Crystal & Space group & Case & Theory & Remark & Result \\
\hline
Ag2MgSnTe4 & I-42m & electrons & r2SCAN + SOC & The undoped crystal's own electrons and holes change the coefficient by 10 μV/K or more up to 10¹⁸ per cm³ at 600 K and up to 10¹⁹ at 900 K, and the second set's often at heavier doping and lower temperature too. Those values hang on the gap, and on giving electrons and holes the same relaxation time. r2SCAN usually makes a gap too narrow. HSE06 gives these bands a gap of 0.64 eV & thermoelectric power at 900 K and a carrier density of 1e+18 cm⁻³ -88 μV/K; thermoelectric power at 900 K and a carrier density of 1e+19 cm⁻³ -200 μV/K; thermoelectric power at 900 K and a carrier density of 1e+20 cm⁻³ -188 μV/K; thermoelectric power at 900 K and a carrier density of 1e+21 cm⁻³ -81 μV/K \\
hexagonal Y$_2$IrGa$_3$ & P6$_3$/mmc, hexagonal & - & r²SCAN & - & μ$_{0M}$ 0.028 T; degree of spin polarisation at the Fermi energy 6 % \\
tetragonal Zr$_3$Ta$_3$In$_2$ & I4mm, tetragonal & - & MACE-MPA-0 (machine-learned potential) & - & V/N 21 Å^3/atom \\
tetragonal PdPtCuIn & I$\bar{4}$m2, tetragonal & - & r²SCAN & - & average QTAIM charge of Pd -0.32 e; average QTAIM charge of Pt -0.79 e; average QTAIM charge of Cu 0.24 e; average QTAIM charge of In 0.87 e \\
trigonal NbMoS$_3$Se & P3m1, trigonal & uniaxial [11$\bar{2}$0] strain of -1.5% & HSE06+D3(BJ) & - & computed band gap 0.0 eV \\
tetragonal Zr$_4$Rh$_3$Ir & I4/mmm, tetragonal & - & r²SCAN & - & perceptual lightness L* 70; colour parameter a* 10; b* value 6; CIELAB chroma C* 11 \\
stannite Cu2HgGeS4 & I-42m & Hg on Cu's site, in the growth that favours it most & r2SCAN with HSE06 band edges & further charges may be stable & midgap formation energy 0.35 eV \\
monoclinic HgPtCl$_5$ & C2/c, monoclinic & - & r2SCAN+rVV10 & - & hyperbolic window width 1.35 eV; average imaginary part of the interband relative permittivity (800–2500 nm) 0.14 \\
ScZr3N4 & Pm-3m & - & r²SCAN & - & bulk modulus B 253 GPa \\
Ca2VN3 & C2/c & - & r2SCAN + SOC & - & intrinsic electrical conductivity in the most conductive direction divided by the relaxation time at 900 K 0.00010 ×10¹⁸ per Ω m s; second-highest principal conductivity over scattering time at 900 K without doping 3.2e-05 ×10¹⁸ per Ω m s; undoped σ/τ along the least conducting axis at 900 K 1.9e-05 ×10¹⁸ per Ω m s \\
ZrSn2 & Fddd & - & r2SCAN+rVV10 & - & computed band gap 0.0 eV \\
Heusler Ni$_2$CuSn & - & ε$_{biax}$ = -1% in the (111) plane & HSEsol & - & density of states within about 0.2 eV of the Fermi energy 0.351 states/eV per atom; mean magnitude of the group velocity on the Fermi surface 9.370 10⁵ m/s; strain energy per atom 2.802 meV atom⁻¹; mean biaxial stress (tension positive) -3.638 GPa \\
La2NiTiO6 & R-3 & (11-20) surface, 8.3 Å film & HISS & not the ground state & computed band gap 4.7 eV \\
orthorhombic Sm$_3$ReO$_7$ & Amm2, orthorhombic & - & r²SCAN & - & principal EFG component V$_{zz}$ at the Re site -17.9 ×10²¹ V/m²; Re quadrupolar asymmetry parameter η$_Q$ 0.18; size of the Re NMR quadrupolar coupling C$_Q$ 842 MHz; Re NQR frequency ν$_{NQR}$ (highest line) 251 MHz \\
orthorhombic ordered Sr$_{0.75}$Ca$_{0.25}$S & Cmmm, orthorhombic & p-type conduction & r2SCAN + SOC & - & (S²σ/τ)_max at T = 300 K 11 ×10¹⁰ W/(m K² s); (S²σ/τ)_max at T = 600 K 34 ×10¹⁰ W/(m K² s); (S²σ/τ)_max at T = 900 K 56 ×10¹⁰ W/(m K² s) \\
tetragonal K$_2$CuOsO$_6$ & I4/mmm, tetragonal & - & r2SCAN+U & - & bulk modulus B 82 GPa \\